compound  functional  result
LaOI/SnSe₂ heterobilayer  r2SCAN+rVV10 with HSE06 band edges  barrier height for electrons going from SnSe₂ to LaOI 2.57 eV
Mo0.25W0.75S2 on WTeS  r2SCAN+rVV10 with HSE06 band edges  barrier height for electrons going from WTeS to Mo₀.₂₅W₀.₇₅S₂ 0.447 eV
ZrSeS/HfSeS heterobilayer  r2SCAN+rVV10 with HSE06 band edges  barrier height for electrons going from HfSeS to ZrSeS -0.137 eV
MoₓW₁₋ₓTe₂ (x = 0.5)/MoSTe heterobilayer  r2SCAN+rVV10 with HSE06 band edges  barrier height for electrons going from MoSTe to Mo₀.₅W₀.₅Te₂ -0.341 eV
Mo0.25W0.75Se2 on HfS2  r2SCAN+rVV10 with HSE06 band edges  barrier height for electrons going from HfS₂ to Mo₀.₂₅W₀.₇₅Se₂ 1.23 eV
MoₓW₁₋ₓSe₂ (x = 0.25)/Sb₂Te₃ heterobilayer  r2SCAN+rVV10 with HSE06 band edges  barrier height for electrons going from Sb₂Te₃ to Mo₀.₂₅W₀.₇₅Se₂ 0.831 eV
SnSe₂/HgI₂ heterobilayer  r2SCAN+rVV10 with HSE06 band edges  barrier height for electrons going from HgI₂ to SnSe₂ -1.14 eV
PtSSe/PtTeS heterobilayer  r2SCAN+rVV10 with HSE06 band edges  barrier height for electrons going from PtTeS to PtSSe 1.14 eV
MoSi2N4 on MgAl2S4  r2SCAN+rVV10 with HSE06 band edges  barrier height for electrons going from MgAl₂S₄ to MoSi₂N₄ -0.680 eV
GeI₂/GeS heterobilayer  r2SCAN+rVV10 with HSE06 band edges  barrier height for electrons going from GeS to GeI₂ -0.505 eV
YOBr/MoₓW₁₋ₓSe₂ (x = 0.25) heterobilayer  r2SCAN+rVV10 with HSE06 band edges  barrier height for electrons going from Mo₀.₂₅W₀.₇₅Se₂ to YOBr 1.45 eV
Mo0.5W0.5S2 on PtSe2  r2SCAN+rVV10 with HSE06 band edges  barrier height for electrons going from PtSe₂ to Mo₀.₅W₀.₅S₂ 0.142 eV